[MACE-MPA-0 (machine-learned potential)] HfGeN₂ [P4/mmm, #123]: volume of the unit cell = 47.56 Å³, number of formula units Z = 1